DFT results

According to HSE06, BaAgBi (P63/mmc) has a lowest optical phonon frequency at Γ (imaginary shown as negative) of 40.00 1/cm.
According to PBEsol, Ta<sub>5</sub>NbN<sub>10</sub> (No. 38) has a polycrystalline longitudinal elastic wave velocity v<sub>l</sub> of 6.438 km s⁻¹, a transverse acoustic velocity v<sub>T</sub> in polycrystalline form of 3.279 km s⁻¹ and a Debye temperature from elastic constants of 469.3 K.
At the r²SCAN shifted to the HSE06 gap level, Ba<sub>3</sub>Ho<sub>4</sub>O<sub>9</sub> (No. 155) shows an ordinary-ray index of refraction at a wavelength of 589 nm of 1.96 and a refractive index n<sub>c</sub> at 589 nm of 1.99.
At the r2SCAN level, Ba2MgSn3 (Cm) (remark: metallic, and in good metals electrons carry most of the heat) shows a B/G ratio of 1.44, a longitudinal wave speed c<sub>L</sub> of 3.44 km s⁻¹, a shear sound velocity of 2.07 km s⁻¹, an average elastic wave velocity v<sub>m</sub> of 2.29 km s⁻¹, a characteristic Debye temperature Θ of 207 K and a minimal lattice thermal conductivity (k<sub>min</sub>) of 0.39 W/mK.
According to r²SCAN+rVV10, I-43d Bi4Ge3O12(110) on F-43m AlSb(110) has an ideal work of separation (W<sub>sep</sub>) of 0.953 J/m2, a shortest interfacial contact distance of 1.71 Å and an interface dipole Δ of -0.172 eV.
At the HSE06 level, Pt4Pd3Al (I4/mmm) shows a lowest optical phonon frequency at Γ (imaginary shown as negative) of 74.71 1/cm.
At the r²SCAN+SOC level, AgNO<sub>2</sub> (No. 44) (remark: The undoped crystal's own electrons and holes change the coefficient by 10 μV/K or more up to 10¹⁸ per cm³ at 900 K, and the second set's often at heavier doping and lower temperature too. Those values hang on the gap, and on giving electrons and holes the same relaxation time. r2SCAN usually makes a gap too narrow. HSE06 gives these bands a gap of 2.65 eV) shows an intrinsic a-axis thermopower at 900 K of -440 μV/K, an intrinsic S<sub>bb</sub>(900 K) of 864 μV/K and a S<sub>c</sub> (undoped, 900 K) of 138 μV/K.
At the r2SCAN level, LiSbF<sub>4</sub> (No. 198) shows a band gap pressure coefficient of 41.5 meV/GPa, a computed volumetric deformation potential of the energy gap of -1.53 eV, a computed derivative of the smallest direct gap with respect to ln V of -1.53 eV and a bulk modulus of 36.8 GPa.
According to r2SCAN, the 121Sb Mössbauer spectrum of VSb(PO<sub>4</sub>)<sub>2</sub> (No. 11) has a Sb Mössbauer isomer shift with respect to InSb of -8.25 mm/s, an eQV_zz(Sb) of 11.92 mm/s, an antimony electric field gradient (V<sub>zz</sub>) of -27.2 ×10²¹ V/m² and an electric field gradient asymmetry η at the antimony nucleus of 0.28.
According to r²SCAN+rVV10+SOC, Li<sub>2</sub>HfI<sub>6</sub> (No. 148) has a formation energy per atom of -1.46 eV/atom.
According to r²SCAN+rVV10, LaZnSbTe (No. 164) has a total magnetic moment per atom of 0.00 μB/atom.
At the r2SCAN level, MgPtBi (No. 216) shows a perceptual lightness L* of 64, a CIELAB a* (+ red, − green) of 3, a colour coordinate b* of -10 and a metric chroma C*<sub>ab</sub> of 10.
According to optPBE-vdW, TaNb3AsBi3 (Pmm2) (-1.2% uniaxial strain along [010]) has a computed bandgap of 0.00 eV.
At the r2SCAN level, La<sub>2</sub>Pd<sub>4</sub>AuAl<sub>3</sub> (No. 115) shows an occupation n_5d per Au atom of 9.6, a centroid of the occupied Au 5d PDOS (E<sub>F</sub> = 0) of -4.76 eV, an occupation n_3p per Al atom of 2.0 and a centroid of the occupied Al 3p PDOS (E<sub>F</sub> = 0) of -2.73 eV.
At the r²SCAN+U level, K<sub>2</sub>Ni(NO<sub>3</sub>)<sub>4</sub> (No. 9) shows a spacing between the uppermost valence band and the next one of like spin of 0.00 eV and an energy separation between the spin-up and spin-down valence-band maxima of 0.18 eV.
At the PBEsol level, CoPd (No. 63) shows an ω<sub>p</sub> for majority-spin electrons of 4.9 eV, a majority-spin DOS at E<sub>F</sub> of 0.13 per eV per atom, an e–ph coupling parameter λ<sub>maj</sub> of majority-spin electrons of 0.084, a spin-resolved λ<sub>tr</sub> for the majority channel of 0.082, a ħω_p (minority spin) of 2.8 eV and a minority-spin density of states at the Fermi level of 1.10 per eV per atom.
According to OFR2, PdPtF<sub>6</sub> (No. 148) has an average DOS within approximately ±0.2 eV of the Fermi level of 1.075 states/eV per atom.
At the r2SCAN level, ScMg4Cu5 (P4/mmm) shows a computed bandgap of 0.00 eV.
According to r2SCAN, AgZn<sub>2</sub>MnS<sub>4</sub> (No. 121) has an intraband plasma frequency of 2.09 eV, a root-mean-square Fermi velocity of 3.09 ×10⁵ m/s, a ρ·λ of 37.5 ×10⁻¹⁶ Ω m², a lowest free-carrier plasma energy of 1.66 eV, a highest plasma frequency ω<sub>p</sub> in any direction of 2.28 eV and a resistivity–mean free path product along the best axis of 31.6 ×10⁻¹⁶ Ω m².
According to r²SCAN+U, SrCa<sub>5</sub>Mn<sub>4</sub>Ga<sub>2</sub>O<sub>16</sub> (No. 6) has an occupation n_2p per O atom of 5.1 and a centroid of the occupied O 2p PDOS (E<sub>F</sub> = 0) of -3.49 eV.
According to SOGGA, Hf<sub>2</sub>AlC MAX phase has a mean atomic volume of 16.2 Å³/atom.
At the r²SCAN+U level, La<sub>4</sub>Co<sub>3</sub>O<sub>9</sub> (No. 62) shows a m<sub>e</sub>* along c of 1.2 m0, an electron effective mass along the a axis of 1.4 m0 and a conduction-band effective mass along b of 11 m0.
At the r2SCAN level, BaRhZn<sub>2</sub> (No. 160) shows an average Bader volume per Ba atom of 30.5 Å3, an average Bader volume per Rh atom of 25.8 Å3 and an average Bader volume per Zn atom of 19.1 Å3.
At the r2SCAN level, Fe<sub>3</sub>Cu (No. 65) shows an average Bader charge of Fe of 0.07 e and an average Bader charge of Cu of -0.21 e.